Calculated properties

- C40 CrSi2 in P6_222, uniaxial ε_[11-20] = +4.5%, ε⊥ = 0: HSE06 lowest optical phonon at the zone centre (negative if imaginary) 207.7 cm⁻¹
- monoclinic WP2, uniaxial ε_[100] = +3%, ε⊥ = 0: r²SCAN lowest optical phonon at the zone centre (negative if imaginary) 128.1 cm⁻¹
- Mg-Ru-Ir-Al compound MgRuIrAl in F-43m: PET-OMat-S (machine-learned potential) lowest optical phonon at the zone centre (negative if imaginary) 121.8 cm⁻¹
- Al2B2PAs3 in Cm: r²SCAN lowest optical phonon at the zone centre (negative if imaginary) 81.95 cm⁻¹
- Ca2Sc6O (calcium scandium oxide) in Fm-3m: HSE06 lowest optical phonon at the zone centre (negative if imaginary) 77.95 cm⁻¹
- V3B4 (vanadium boride) in Immm, uniaxially strained by -2% along [100]: GGA-PBEsol lowest optical phonon at the zone centre (negative if imaginary) 255.9 cm⁻¹
- Co-Zn compound CoZn3 in I4/mmm: r²SCAN (remark: doubtful: a missing or small moment may come from starting with too little spin, or none) lowest optical phonon at the zone centre (negative if imaginary) 140.4 cm⁻¹
- Ta-V-Mn compound Ta2VMn3 in P6_3/mmc: MACE-MPA-0 (machine-learned potential) lowest optical phonon at the zone centre (negative if imaginary) 64.03 cm⁻¹
- Ta2Sn in I4/mmm: GGA-PBEsol lowest optical phonon at the zone centre (negative if imaginary) 153.4 cm⁻¹
- AgH (silver hydride) in P6_3/mmc: WC lowest optical phonon at the zone centre (negative if imaginary) -1159 cm⁻¹
- Ta-W compound Ta5W3 in Cmmm: GGA-PBEsol lowest optical phonon at the zone centre (negative if imaginary) 122.8 cm⁻¹, electron-phonon coupling constant λ 0.548, electrons' mean free path at 300 K 6.929 nm
- Mg-Ta-Ir compound MgTaIr2 in P4/mmm: GGA-PBEsol lowest optical phonon at the zone centre (negative if imaginary) 89.20 cm⁻¹
- Sr2SnO2SeS in Cm, -1% biaxial strain parallel to (100): GGA-PBEsol lowest optical phonon at the zone centre (negative if imaginary) 86.80 cm⁻¹, mean electronic relative permittivity 5.654, long-wavelength refractive index (mean over directions) 2.378
- rock-salt SrO in Fm-3m, +1.2% shear strain between [001] and [110]: GGA-PBEsol lowest optical phonon at the zone centre (negative if imaginary) 205.4 cm⁻¹
- Ti-Au-In compound TiAuIn2 in P4/mmm, uniaxially strained by -2.4% along [001]: HSE12s+SOC lowest optical phonon at the zone centre (negative if imaginary) 55.89 cm⁻¹
- Ga2S3 in C2/m: r2SCAN+D3(BJ) lowest optical phonon at the zone centre (negative if imaginary) 37.77 cm⁻¹
- CuBS2 in I-42d, +2% biaxial strain in the (110) plane: r²SCAN lowest optical phonon at the zone centre (negative if imaginary) 97.97 cm⁻¹, mean electronic relative permittivity 7.766, long-wavelength refractive index (mean over directions) 2.787
- Ba3B2Ti3O12 in P-62m: GGA-PBEsol lowest optical phonon at the zone centre (negative if imaginary) -126.0 cm⁻¹, mean electronic relative permittivity 5.058, long-wavelength refractive index (mean over directions) 2.249, birefringence (extraordinary less ordinary index) 0.187
- orthoenstatite MgSiO3, [010]–[001] shear strain: +3%: r²SCAN lowest optical phonon at the zone centre (negative if imaginary) 83.15 cm⁻¹
- NaBiS2 (sodium bismuth sulfide) in R-3m, fixed NaDyS2 cell: GGA-PBEsol lowest optical phonon at the zone centre (negative if imaginary) 104.8 cm⁻¹
- Ti-Cu-Al compound TiCuAl in P6_3/mmc: MACE-MPA-0 (machine-learned potential) lowest optical phonon at the zone centre (negative if imaginary) 74.13 cm⁻¹
- K3NaMoWO8 in P3m1, uniaxially strained by +0.5% along [11-20]: GGA-PBEsol lowest optical phonon at the zone centre (negative if imaginary) -37.59 cm⁻¹
- L12 TiRh3, uniaxial ε_[111] = +3%, ε⊥ = 0: HSE03 lowest optical phonon at the zone centre (negative if imaginary) 136.4 cm⁻¹
- Li2N3Br in P4/mbm: GGA-PBEsol lowest optical phonon at the zone centre (negative if imaginary) -117.2 cm⁻¹, mean electronic relative permittivity 3.448, long-wavelength refractive index (mean over directions) 1.857, birefringence (extraordinary less ordinary index) -0.244